DFT results

Ag3Zn intermetallic (P4/mmm, No. 123) was studied in r²SCAN, where its main component Vzz of the EFG tensor at Zn equals -0.99 ×10²¹ V/m², its EFG asymmetry (Zn) equals 0.00, its Zn NQCC (absolute value) equals 2.93 MHz and its highest ν_NQR(Zn) equals 0.880 MHz. Within r²SCAN, Cu2FeSiS4 (Pmn21) is found to have a main component Vzz of the EFG tensor at Cu of -1.37 ×10²¹ V/m², an EFG asymmetry (Cu) of 0.62, a Cu NQCC (absolute value) of 7.30 MHz, a highest ν_NQR(Cu) of 3.87 MHz, a main component Vzz of the EFG tensor at Fe of -13.2 ×10²¹ V/m² and an EFG asymmetry (Fe) of 0.27. zirconium vanadium oxide (Zr9VO20) (P1, No. 1) was studied in r2SCAN+U, where its main component Vzz of the EFG tensor at V equals 5.02 ×10²¹ V/m², its EFG asymmetry (V) equals 0.56, its V NQCC (absolute value) equals 6.31 MHz and its highest ν_NQR(V) equals 1.31 MHz. Within r²SCAN, RbPdIO6 (P312, No. 149) is found to have a main component Vzz of the EFG tensor at Rb of -7.83 ×10²¹ V/m², an EFG asymmetry (Rb) of 0.00, a Rb NQCC (absolute value) of 25.3 MHz, a highest ν_NQR(Rb) of 12.6 MHz, a main component Vzz of the EFG tensor at I of 5.66 ×10²¹ V/m² and an EFG asymmetry (I) of 0.00. francium copper vanadium fluoride (FrCuVF6) (Imma, No. 74) was studied in r2SCAN+U, where its main component Vzz of the EFG tensor at Fr equals 6.94 ×10²¹ V/m², its EFG asymmetry (Fr) equals 0.25, its main component Vzz of the EFG tensor at Cu equals 27.4 ×10²¹ V/m², its EFG asymmetry (Cu) equals 0.03, its Cu NQCC (absolute value) equals 146 MHz and its highest ν_NQR(Cu) equals 72.9 MHz. Ca8Sb4H2O (I4/mmm) was studied in r²SCAN, where its main component Vzz of the EFG tensor at O equals 3.62 ×10²¹ V/m², its EFG asymmetry (O) equals 0.00, its O NQCC (absolute value) equals 2.24 MHz, its highest ν_NQR(O) equals 0.672 MHz, its main component Vzz of the EFG tensor at H equals -0.008 ×10²¹ V/m² and its EFG asymmetry (H) equals 0.00. Within r²SCAN, Cs3Ag(PO4)2 (C2/m, No. 12) is found to have a main component Vzz of the EFG tensor at Ag of 1.62 ×10²¹ V/m², an EFG asymmetry (Ag) of 0.64, a main component Vzz of the EFG tensor at P of -4.22 ×10²¹ V/m² and an EFG asymmetry (P) of 0.62. Within r2SCAN+rVV10, thallium zinc bromide (Tl4ZnBr6) (P4/mnc, No. 128) is found to have a main component Vzz of the EFG tensor at Tl of 5.89 ×10²¹ V/m², an EFG asymmetry (Tl) of 0.56, a main component Vzz of the EFG tensor at Zn of -6.72 ×10²¹ V/m², an EFG asymmetry (Zn) of 0.00, a Zn NQCC (absolute value) of 19.8 MHz and a highest ν_NQR(Zn) of 5.94 MHz. Within r²SCAN, strontium cobalt boride (SrCo12B6) (R-3m, No. 166) is found to have a main component Vzz of the EFG tensor at Sr of 1.09 ×10²¹ V/m², an EFG asymmetry (Sr) of 0.00, a Sr NQCC (absolute value) of 8.06 MHz, a highest ν_NQR(Sr) of 1.34 MHz, a main component Vzz of the EFG tensor at B of 0.69 ×10²¹ V/m² and an EFG asymmetry (B) of 0.52. Ra2MgTeO6 (Fm-3m, No. 225) was studied in r²SCAN, where its main component Vzz of the EFG tensor at Ra equals 0.00 ×10²¹ V/m², its main component Vzz of the EFG tensor at Mg equals 0.00 ×10²¹ V/m², its main component Vzz of the EFG tensor at Te equals 0.00 ×10²¹ V/m², its main component Vzz of the EFG tensor at O equals 12.5 ×10²¹ V/m², its EFG asymmetry (O) equals 0.00 and its O NQCC (absolute value) equals 7.71 MHz. Within r²SCAN, LaZn2Al intermetallic (Amm2, No. 38) is found to have a main component Vzz of the EFG tensor at Al of -0.93 ×10²¹ V/m², an EFG asymmetry (Al) of 0.53, an Al NQCC (absolute value) of 3.30 MHz and a highest ν_NQR(Al) of 0.943 MHz. sodium barium bismuth oxide (NaBa4Bi3O12) (Im-3m, No. 229) was studied in r²SCAN, where its main component Vzz of the EFG tensor at Na equals 0.00 ×10²¹ V/m², its main component Vzz of the EFG tensor at Ba equals -1.55 ×10²¹ V/m², its EFG asymmetry (Ba) equals 0.00, its Ba NQCC (absolute value) equals 8.86 MHz, its highest ν_NQR(Ba) equals 4.43 MHz and its main component Vzz of the EFG tensor at Bi equals -56.4 ×10²¹ V/m². francium technetium fluoride (FrTcF6) (R-3m, No. 166) was studied in r²SCAN, where its main component Vzz of the EFG tensor at F equals 9.62 ×10²¹ V/m² and its EFG asymmetry (F) equals 0.66. Within r2SCAN+rVV10, C12H15NO8S (P2_1, No. 4) is found to have a main component Vzz of the EFG tensor at N of -8.61 ×10²¹ V/m², an EFG asymmetry (N) of 0.14, a N NQCC (absolute value) of 4.26 MHz, a highest ν_NQR(N) of 3.35 MHz, a main component Vzz of the EFG tensor at S of 7.83 ×10²¹ V/m² and an EFG asymmetry (S) of 0.20. MnFeTi(PO4)3 (R3c) was studied in r2SCAN+U, where its main component Vzz of the EFG tensor at Mn equals -3.73 ×10²¹ V/m², its EFG asymmetry (Mn) equals 0.00, its Mn NQCC (absolute value) equals 29.8 MHz, its highest ν_NQR(Mn) equals 8.93 MHz, its main component Vzz of the EFG tensor at Fe equals 1.60 ×10²¹ V/m² and its EFG asymmetry (Fe) equals 0.00. Within r2SCAN+rVV10, C14H17N3S (P-1) is found to have a main component Vzz of the EFG tensor at S of 19.2 ×10²¹ V/m², an EFG asymmetry (S) of 0.80, a S NQCC (absolute value) of 32.2 MHz and a highest ν_NQR(S) of 17.7 MHz. manganese iron selenide (MnFe2Se4) (C2/m, No. 12) was studied in r²SCAN, where its main component Vzz of the EFG tensor at Mn equals 3.56 ×10²¹ V/m², its EFG asymmetry (Mn) equals 0.42, its Mn NQCC (absolute value) equals 28.4 MHz, its highest ν_NQR(Mn) equals 8.26 MHz, its main component Vzz of the EFG tensor at Fe equals -1.69 ×10²¹ V/m² and its EFG asymmetry (Fe) equals 0.56. Within r2SCAN+U, CdCo(AsO4)(OH) (Pnma, No. 62) is found to have a main component Vzz of the EFG tensor at H of 3.43 ×10²¹ V/m², an EFG asymmetry (H) of 0.01, a H NQCC (absolute value) of 0.237 MHz, a highest ν_NQR(H) of 0.178 MHz, a main component Vzz of the EFG tensor at As of 4.04 ×10²¹ V/m² and an EFG asymmetry (As) of 0.47. TlRu(SO4)2 (R-3, No. 148) was studied in r²SCAN, where its main component Vzz of the EFG tensor at S equals -2.77 ×10²¹ V/m², its EFG asymmetry (S) equals 0.00, its S NQCC (absolute value) equals 4.65 MHz and its highest ν_NQR(S) equals 2.33 MHz. Within r²SCAN, magnesium cobalt ruthenium antimonide (Mg2CoRuSb2) (Ibam, No. 72) is found to have a main component Vzz of the EFG tensor at Sb of -13.4 ×10²¹ V/m², an EFG asymmetry (Sb) of 0.08, a Sb NQCC (absolute value) of 176 MHz and a highest ν_NQR(Sb) of 52.7 MHz. sodium manganese plutonium selenide (Na3MnPu2Se6) (C2/m, No. 12) was studied in r2SCAN+rVV10, where its main component Vzz of the EFG tensor at Mn equals 0.49 ×10²¹ V/m², its EFG asymmetry (Mn) equals 0.23, its Mn NQCC (absolute value) equals 3.88 MHz and its highest ν_NQR(Mn) equals 1.15 MHz. Within r²SCAN, lead cadmium fluoride (Pb3CdF8) (Pm-3m, No. 221) is found to have a main component Vzz of the EFG tensor at Pb of 3.15 ×10²¹ V/m², an EFG asymmetry (Pb) of 0.00, a main component Vzz of the EFG tensor at Cd of 0.00 ×10²¹ V/m², a main component Vzz of the EFG tensor at F of 2.42 ×10²¹ V/m² and an EFG asymmetry (F) of 0.00. lanthanum ruthenium silicide (La4RuSi) (C2/c, No. 15) was studied in r²SCAN, where its main component Vzz of the EFG tensor at Ru equals 14.6 ×10²¹ V/m², its EFG asymmetry (Ru) equals 0.15, its Ru NQCC (absolute value) equals 162 MHz, its highest ν_NQR(Ru) equals 48.5 MHz, its main component Vzz of the EFG tensor at Si equals 2.56 ×10²¹ V/m² and its EFG asymmetry (Si) equals 0.37. Within r2SCAN+rVV10, Ca5Sb2Te2 (Cmce, No. 64) is found to have a main component Vzz of the EFG tensor at Sb of -4.28 ×10²¹ V/m², an EFG asymmetry (Sb) of 0.36, a Sb NQCC (absolute value) of 56.2 MHz, a highest ν_NQR(Sb) of 16.5 MHz, a main component Vzz of the EFG tensor at Te of 3.32 ×10²¹ V/m² and an EFG asymmetry (Te) of 0.13. Within r²SCAN, barium yttrium zinc oxide (BaY2ZnO5) (Pnma, No. 62) is found to have a main component Vzz of the EFG tensor at Ba of 11.4 ×10²¹ V/m², an EFG asymmetry (Ba) of 0.05, a Ba NQCC (absolute value) of 64.8 MHz, a highest ν_NQR(Ba) of 32.4 MHz, a main component Vzz of the EFG tensor at Zn of 4.58 ×10²¹ V/m² and an EFG asymmetry (Zn) of 0.12. Within r²SCAN, Zr8In2C3N3 (P-3m1, No. 164) is found to have a main component Vzz of the EFG tensor at In of -25.0 ×10²¹ V/m², an EFG asymmetry (In) of 0.00, an In NQCC (absolute value) of 467 MHz and a highest ν_NQR(In) of 77.9 MHz. C15H19BBr2Fe (P-1) was studied in r2SCAN+rVV10, where its main component Vzz of the EFG tensor at Fe equals 10.1 ×10²¹ V/m², its EFG asymmetry (Fe) equals 0.50, its main component Vzz of the EFG tensor at B equals -2.61 ×10²¹ V/m², its EFG asymmetry (B) equals 0.80, its B NQCC (absolute value) equals 2.56 MHz and its highest ν_NQR(B) equals 1.41 MHz. Sc2CoAl3 (P63/mmc) was studied in r²SCAN, where its main component Vzz of the EFG tensor at Sc equals 0.51 ×10²¹ V/m², its EFG asymmetry (Sc) equals 0.00, its Sc NQCC (absolute value) equals 2.74 MHz, its highest ν_NQR(Sc) equals 0.587 MHz, its main component Vzz of the EFG tensor at Co equals 0.83 ×10²¹ V/m² and its EFG asymmetry (Co) equals 0.00. potassium tin chloride (KSnCl3) (R3c, No. 161) was studied in r2SCAN+rVV10, where its main component Vzz of the EFG tensor at K equals 1.18 ×10²¹ V/m², its EFG asymmetry (K) equals 0.00, its K NQCC (absolute value) equals 1.72 MHz, its highest ν_NQR(K) equals 0.861 MHz, its main component Vzz of the EFG tensor at Sn equals -12.7 ×10²¹ V/m² and its EFG asymmetry (Sn) equals 0.00. Zn2(TeO3)F2 (Pnma, No. 62) was studied in r²SCAN, where its main component Vzz of the EFG tensor at Zn equals -3.10 ×10²¹ V/m², its EFG asymmetry (Zn) equals 0.79, its Zn NQCC (absolute value) equals 9.16 MHz, its highest ν_NQR(Zn) equals 2.51 MHz, its main component Vzz of the EFG tensor at Te equals -48.1 ×10²¹ V/m² and its EFG asymmetry (Te) equals 0.01. Within r2SCAN+rVV10, thallium scandium plutonium sulfide (Tl3ScPu3S8) (R-3m, No. 166) is found to have a main component Vzz of the EFG tensor at Tl of -7.61 ×10²¹ V/m², an EFG asymmetry (Tl) of 0.20, a main component Vzz of the EFG tensor at Sc of 0.40 ×10²¹ V/m², an EFG asymmetry (Sc) of 0.00, a Sc NQCC (absolute value) of 2.11 MHz and a highest ν_NQR(Sc) of 0.452 MHz. TlYGeS4 (P2_1/m, No. 11) was studied in r2SCAN+rVV10, where its main component Vzz of the EFG tensor at Tl equals 5.83 ×10²¹ V/m², its EFG asymmetry (Tl) equals 0.22, its main component Vzz of the EFG tensor at Y equals 6.58 ×10²¹ V/m², its EFG asymmetry (Y) equals 0.88, its main component Vzz of the EFG tensor at Ge equals -2.80 ×10²¹ V/m² and its EFG asymmetry (Ge) equals 0.19.